Simulation summary

Task: estimate the r2SCAN result for GaPd₉Mn₂ (P4/mmm).
Answer: per-atom electron population of the occupied Mn(3d) states 5.4, EF-referenced center of mass of the occupied Mn 3d partial DOS -2.88 eV, per-atom electron population of the occupied Pd(4d) states 9.3, EF-referenced center of mass of the occupied Pd 4d partial DOS -2.71 eV, per-atom electron population of the occupied Ga(4s) states 1.2 and EF-referenced center of mass of the occupied Ga 4s partial DOS -6.43 eV

Task: estimate the r2SCAN+rVV10 result for Nb₄FeTe₄ (Pbam).
Answer: net magnetization 0.10 T and spin polarization at EF 51 %

Task: estimate the r2SCAN+rVV10 result for NiPS₃ (R-3).
Answer: volume per atom 19 Å3/atom

Task: estimate the r2SCAN result for AlMgSi (Pnma).
Answer: resistivity–mean free path product along the worst axis 37.9 ×10⁻¹⁶ Ω m²

Q: What does r2SCAN give for CeMnH5 (Cmcm)?
A: The mean net atomic charge of Ce from Bader analysis is 1.85 e, the mean net atomic charge of Mn from Bader analysis is 0.69 e and the mean net atomic charge of H from Bader analysis is -0.51 e.

Q: What does r2SCAN give for HoAuAl (Pnma)?
A: The shear modulus of elasticity is 50.8 GPa, the Young's modulus is 131 GPa, the Poisson ratio is 0.29, the crystallographic density Dx is 10.6 g/cm^3, the bulk modulus B is 106 GPa and the universal elastic anisotropy index is 0.24.

Task: estimate the TM result for GaPt₂CaSr (Imm2) (-0.5% (010) biaxial strain).
Answer: mean density of states in a window of roughly ±0.2 eV centred on EF 0.404 states/eV per atom

Task: estimate the r2SCAN result for Ta₂BeO₆ (R32).
Answer: crystallographic density Dx 7.84 g/cm^3, signed distance to the hull of all other phases (positive above) 85 meV atom⁻¹ and cohesive energy per atom 7.06 eV atom⁻¹

Task: estimate the r2SCAN+rVV10 result for C₇H₉N₃O₂ (P-1).
Answer: nearest-neighbour H–O distance 0.98 Å, nearest-neighbour H–N distance 1.04 Å, nearest-neighbour C–H distance 1.08 Å, nearest-neighbour C–O distance 1.23 Å and nearest-neighbour C–N distance 1.28 Å

Task: estimate the r2SCAN+rVV10 with HSE06 band edges result for the point defect Cuᵢ in fibrous red P.
Answer: zero-phonon line (ZPL) for hole capture at q = -1 2.01 eV, relaxation energy for hole capture in charge state -1 0.82 eV, PL peak position for radiative hole capture by the -1 charge state 1.19 eV and emission FWHM at 300 K for hole capture in charge state -1 0.49 eV

Q: What does r2SCAN give for Co₂Sc₃Si₃ (Cmcm)?
A: The percent change in lattice parameter a per 1% change in volume is 0.31, the Δb/b (%) per 1% ΔV/V is 0.34 and the percent c-axis strain at 1% volumetric strain is 0.35.

Task: estimate the r2SCAN+U result for Mn₃Li₈Si₄O₁₅ (C2).
Answer: crystallographic density Dx 3.09 g/cm^3 and signed distance to the hull of all other phases (positive above) 21 meV atom⁻¹

Q: What does HSE06 give for LaC₆N₉ (Cmcm)?
A: The calculated Eg (direct) is 5.04 eV.

Q: What does PBE0 give for the point defect N_O in HfSiO₄ (I4₁/amd) (remark: N_O(+5) may not be converged; the host may rearrange around N_O(+5))?
A: The transition level ε(5+/2+) measured from the VBM is 1.32 eV.

Q: What does HSE06 give for Li₈P₂S (Immm)?
A: The calculated Eg (direct) is 2.07 eV and the calculated fundamental gap including spin–orbit effects is 2.07 eV.

Q: What does r2SCAN give for Li₂RaMgP₂O₈ (P-3)?
A: The electron DOS effective mass is 0.47 m_e, the effective DOS Nc (T = 300 K) is 8e+18 cm⁻³, the E_CB2 − E_CB1 is 1.80 eV, the mh is 3.7 m_e, the hole density-of-states effective mass is 5.9 m_e and the effective valence band density of states (300 K) is 3.6e+20 cm⁻³.

Task: estimate the HSE06 + SOC result for RhSbS₄ (C2/m).
Answer: ni(900 K) 1e+16 cm⁻³

Task: estimate the PET-OMat-S (machine-learned potential) result for FeMn (Cmmm).
Answer: volume per atom 11 Å3/atom

Task: estimate the HSE06 result for the (110) face of AgKC₂ (P4/mmm) (9.0 Å thick).
Answer: surface electron affinity (EA) 2.3 eV

Task: estimate the r2SCAN result for PdZr₂Hf (P4/mmm).
Answer: Hf-site Vzz 17.4 ×10²¹ V/m², η of the EFG at Hf 0.00, magnitude of the Hf quadrupole coupling constant 1419 MHz, highest-frequency Hf NQR line 304 MHz, Zr-site Vzz 0.69 ×10²¹ V/m² and η of the EFG at Zr 0.00

Q: What does r2SCAN+U give for CoZnSr₃O₆ (C2/c)?
A: The mean Co spin moment together with the spin it induces in its surroundings is 1 μ_B.

Task: estimate the MACE-MPA-0 (machine-learned potential) result for Sc6ZrNb (Pmm2).
Answer: volume per atom 22 Å3/atom

Task: estimate the r2SCAN+U result for CrTa2O5N (Cm).
Answer: avg. Bader vol. (Cr) 7.9 Å^3, avg. Bader vol. (Ta) 9.2 Å^3, avg. Bader vol. (O) 12.3 Å^3 and avg. Bader vol. (N) 13.2 Å^3

Task: estimate the HSE06 result for FrCmO2 (P63/mmc).
Answer: calculated bandgap 3.3 eV